DFT results

Task: estimate the r²SCAN+rVV10 result for CsYCdSe3 in Cmcm.
Answer: lattice vibrational entropy at 50 K 46.8 J/(mol K), lattice vibrational entropy at 100 K 112.8 J/(mol K), lattice vibrational entropy at 200 K 202.8 J/(mol K), lattice vibrational entropy at 298 K 259.8 J/(mol K), lattice vibrational entropy at 600 K 362.4 J/(mol K) and lattice vibrational entropy at 1000 K 438.6 J/(mol K)

Task: estimate the r2SCAN result for L10 AlMn.
Answer: lattice vibrational entropy at 50 K 1.4 J/(mol K), lattice vibrational entropy at 100 K 9.8 J/(mol K), lattice vibrational entropy at 200 K 31.0 J/(mol K), lattice vibrational entropy at 298 K 47.8 J/(mol K), lattice vibrational entropy at 600 K 80.6 J/(mol K) and lattice vibrational entropy at 1000 K 105.6 J/(mol K)

Q: What does r²SCAN+U give for TaFeNi2O6 in R3, #146?
A: The lattice vibrational entropy at 50 K is 8 J/(mol K), the lattice vibrational entropy at 100 K is 38 J/(mol K), the lattice vibrational entropy at 200 K is 115 J/(mol K), the lattice vibrational entropy at 298 K is 183 J/(mol K), the lattice vibrational entropy at 600 K is 334 J/(mol K) and the lattice vibrational entropy at 1000 K is 455 J/(mol K).

Q: What does r²SCAN+U give for MnMg2BiO6 in R3, #146?
A: The lattice vibrational entropy at 50 K is 9 J/(mol K), the lattice vibrational entropy at 100 K is 35 J/(mol K), the lattice vibrational entropy at 200 K is 107 J/(mol K), the lattice vibrational entropy at 298 K is 175 J/(mol K), the lattice vibrational entropy at 600 K is 326 J/(mol K) and the lattice vibrational entropy at 1000 K is 448 J/(mol K).

Q: What does r2SCAN give for PbSr3F8 in I4/mmm, #139?
A: The lattice vibrational entropy at 50 K is 29 J/(mol K), the lattice vibrational entropy at 100 K is 103 J/(mol K), the lattice vibrational entropy at 200 K is 247 J/(mol K), the lattice vibrational entropy at 298 K is 353 J/(mol K), the lattice vibrational entropy at 600 K is 552 J/(mol K) and the lattice vibrational entropy at 1000 K is 703 J/(mol K).

Task: estimate the r2SCAN result for Ru2MgO6 in P321, #150.
Answer: lattice vibrational entropy at 50 K 3.6 J/(mol K), lattice vibrational entropy at 100 K 19.8 J/(mol K), lattice vibrational entropy at 200 K 75.6 J/(mol K), lattice vibrational entropy at 298 K 132.3 J/(mol K), lattice vibrational entropy at 600 K 263.7 J/(mol K) and lattice vibrational entropy at 1000 K 372.6 J/(mol K)

Task: estimate the r2SCAN result for ZrHf2N2 in R-3m, #166.
Answer: lattice vibrational entropy at 50 K 7.5 J/(mol K), lattice vibrational entropy at 100 K 32.5 J/(mol K), lattice vibrational entropy at 200 K 81.0 J/(mol K), lattice vibrational entropy at 298 K 119.0 J/(mol K), lattice vibrational entropy at 600 K 198.0 J/(mol K) and lattice vibrational entropy at 1000 K 259.5 J/(mol K)

Task: estimate the r²SCAN+rVV10 result for AlSr2GeP in P2_1/m, #11.
Answer: lattice vibrational entropy at 50 K 22.5 J/(mol K), lattice vibrational entropy at 100 K 65.0 J/(mol K), lattice vibrational entropy at 200 K 131.0 J/(mol K), lattice vibrational entropy at 298 K 175.5 J/(mol K), lattice vibrational entropy at 600 K 259.5 J/(mol K) and lattice vibrational entropy at 1000 K 322.5 J/(mol K)

Task: estimate the r²SCAN+U result for Cu2NiMn3O8 in R-3m.
Answer: lattice vibrational entropy at 50 K 11 J/(mol K), lattice vibrational entropy at 100 K 52 J/(mol K), lattice vibrational entropy at 200 K 157 J/(mol K), lattice vibrational entropy at 298 K 252 J/(mol K), lattice vibrational entropy at 600 K 465 J/(mol K) and lattice vibrational entropy at 1000 K 636 J/(mol K)

Task: estimate the r2SCAN result for PdCaF4 in I4/mcm, #140.
Answer: lattice vibrational entropy at 50 K 9.0 J/(mol K), lattice vibrational entropy at 100 K 37.2 J/(mol K), lattice vibrational entropy at 200 K 97.2 J/(mol K), lattice vibrational entropy at 298 K 144.6 J/(mol K), lattice vibrational entropy at 600 K 240.6 J/(mol K) and lattice vibrational entropy at 1000 K 315.0 J/(mol K)

Q: What does r2SCAN give for SrTiGe2O7 in C2?
A: The lattice vibrational entropy at 50 K is 13 J/(mol K), the lattice vibrational entropy at 100 K is 52 J/(mol K), the lattice vibrational entropy at 200 K is 136 J/(mol K), the lattice vibrational entropy at 298 K is 209 J/(mol K), the lattice vibrational entropy at 600 K is 370 J/(mol K) and the lattice vibrational entropy at 1000 K is 502 J/(mol K).

Task: estimate the r²SCAN+rVV10 result for AuAgCl4 in C2/c, #15.
Answer: lattice vibrational entropy at 50 K 52.8 J/(mol K), lattice vibrational entropy at 100 K 108.6 J/(mol K), lattice vibrational entropy at 200 K 189.6 J/(mol K), lattice vibrational entropy at 298 K 244.2 J/(mol K), lattice vibrational entropy at 600 K 345.0 J/(mol K) and lattice vibrational entropy at 1000 K 420.6 J/(mol K)

Q: What does r²SCAN+U give for AuCoO2 in P6_3/mmc, #194?
A: The lattice vibrational entropy at 50 K is 6.0 J/(mol K), the lattice vibrational entropy at 100 K is 20.4 J/(mol K), the lattice vibrational entropy at 200 K is 49.2 J/(mol K), the lattice vibrational entropy at 298 K is 74.8 J/(mol K), the lattice vibrational entropy at 600 K is 133.2 J/(mol K) and the lattice vibrational entropy at 1000 K is 181.6 J/(mol K).

Q: What does r²SCAN+U give for Fe2O5P in C2/c, #15?
A: The lattice vibrational entropy at 50 K is 6.4 J/(mol K), the lattice vibrational entropy at 100 K is 31.2 J/(mol K), the lattice vibrational entropy at 200 K is 89.6 J/(mol K), the lattice vibrational entropy at 298 K is 140.0 J/(mol K), the lattice vibrational entropy at 600 K is 252.0 J/(mol K) and the lattice vibrational entropy at 1000 K is 345.6 J/(mol K).

Q: What does r2SCAN give for MgNH in P6/m, #175?
A: The lattice vibrational entropy at 50 K is 1.8 J/(mol K), the lattice vibrational entropy at 100 K is 7.5 J/(mol K), the lattice vibrational entropy at 200 K is 23.4 J/(mol K), the lattice vibrational entropy at 298 K is 39.3 J/(mol K), the lattice vibrational entropy at 600 K is 77.1 J/(mol K) and the lattice vibrational entropy at 1000 K is 109.5 J/(mol K).

Task: estimate the r²SCAN+rVV10 result for IrTe6Br3 in R-3c, #167.
Answer: lattice vibrational entropy at 50 K 85 J/(mol K), lattice vibrational entropy at 100 K 197 J/(mol K), lattice vibrational entropy at 200 K 349 J/(mol K), lattice vibrational entropy at 298 K 444 J/(mol K), lattice vibrational entropy at 600 K 616 J/(mol K) and lattice vibrational entropy at 1000 K 743 J/(mol K)